First-principles data

MnP-type PtGe was studied in r²SCAN, where its highest phonon energy equals 31 meV. Within r²SCAN, Sr3Mg6In5 (space group Immm, orthorhombic) is found to have a highest phonon energy of 31 meV. MgTaRuRh (space group F-43m, cubic) was studied in PBEsol + spin-orbit coupling, where its highest phonon energy equals 43 meV. ScNiCu (space group Cmcm) was studied in r²SCAN, where its highest phonon energy equals 33 meV. Within r²SCAN, NaAlSi (space group P4/nmm, tetragonal) is found to have a highest phonon energy of 52 meV.